With r²SCAN+U+rVV10, we obtain for monoclinic FeAl₂I₈ in #12 a magnitude of the spin contribution to the iron magnetic moment in the presence of SOC of 3.65 Bohr magnetons.

Calculations on rhombohedral Nb₂Cr₃Si in #166 with r²SCAN yield an ε′(633 nm) of 1.0 and an imaginary part of the dielectric constant at a wavelength of 633 nm of 31.

Calculations on MoTe₂ (0001) [P6₃/mmc] with a Co (111) [Fm3̄m] overlayer, lattice match 2 with r²SCAN+rVV10 yield a closest atomic contact across the interface of 2.51 angstrom and an interfacial dipole shift of 0.983 eV.

Calculations on amorphous Hf75Sc20Si5 oxynitride with 50% N with r²SCAN+rVV10 (remark: a learned potential made the glass) yield a mean Z*_Hf of 4.82 e, a mean Z*_N of -3.26 e, a mean Z*_O of -2.69 e, a mean Z*_Sc of 3.77 e and a mean Z*_Si of 3.35 e.